First-principles data

formula & symmetry & method & result \\
\hline
Sc6Ir5Zn & Immm & r2SCAN & unit cell volume (Z = 2) 403.2 Å³; volume per atom 16.80 Å³ \\
Ag$_2$ScSbSe$_4$ & No. 67 & PBEsol & unit cell volume 703.6 Å³; number of formula units Z 4 \\
CdHgZn2Te4 & R3m & r2SCAN & unit cell volume (hexagonal axes) 765.7 Å³; number of formula units Z 3 \\
Zn$_2$Cr$_5$(PO$_4$)$_6$ & No. 2 & r²SCAN+rVV10 & unit cell volume 398.5 Å³; number of atoms in the cell 37 \\
RuAs$_4$ & No. 20 & SevenNet-l3i5 (machine-learned potential) & unit cell volume (Z = 4) 387.5 Å³ \\
In$_2$AuSb$_3$ & No. 9 & PBEsol & unit cell volume (Z = 4) 781.1 Å³ \\
TiZrSnS$_6$ & No. 8 & LDA & unit cell volume 365.7 Å³; number of atoms in the cell 18 \\
BeCO$_3$ & No. 33 & r2SCAN & unit cell volume (20 atoms) 201.4 Å³ \\